Simulation summary

Q: What does DFT-r2SCAN give for CaSc2CSn (P4/mmm)?
A: The R at 589 nm is 46.36 %, the optical constant n at 589 nm is 3.720, the extinction coefficient at 589 nm is 2.337, the optical constant n at 193 nm is 1.320 and the extinction coefficient at 193 nm is 1.772.

Q: What does DFT-HSE06 give for lead zirconate (Amm2)?
A: The R at 589 nm is 14.92 %, the optical constant n at 589 nm is 2.258, the extinction coefficient at 589 nm is 0.000, the optical constant n at 193 nm is 3.077 and the extinction coefficient at 193 nm is 0.995.
In the lab, PbZrO3 (Pbam) shows a refractive index of 2.2 (at 589 nm, greatest principal value).

Q: What does rMGGAC give for Hf4AlC2As (P-6m2)?
A: The R at 589 nm is 46.65 %, the optical constant n at 589 nm is 3.000, the extinction coefficient at 589 nm is 2.548, the optical constant n at 193 nm is 1.951 and the extinction coefficient at 193 nm is 1.661.

Q: What does DFT-r2SCAN give for ordered Ta0.5Nb0.5Co4Cu (P-4m2) (2 + 2 superlattice)?
A: The R at 589 nm is 59.04 %, the optical constant n at 589 nm is 3.212, the extinction coefficient at 589 nm is 3.691, the optical constant n at 193 nm is 0.984 and the extinction coefficient at 193 nm is 2.262.

Q: What does DFT-r2SCAN give for TiNi3 (Fm-3m)?
A: The R at 589 nm is 53.41 % and the optical constant n at 193 nm is 0.640.

Task: estimate the DFT-PBEsol result for Al2Pt (Cmc2_1) (remark: doubtful).
Answer: R at 589 nm 55.35 %, optical constant n at 589 nm 2.580, extinction coefficient at 589 nm 3.209, optical constant n at 193 nm 1.429 and extinction coefficient at 193 nm 2.173

Q: What does DFT-r2SCAN give for FeCuBi2O6 (R3) (remark: not the ground state; doubtful)?
A: The R at 589 nm is 27.38 %, the optical constant n at 589 nm is 2.378, the extinction coefficient at 589 nm is 1.300, the optical constant n at 193 nm is 2.276 and the extinction coefficient at 193 nm is 1.693.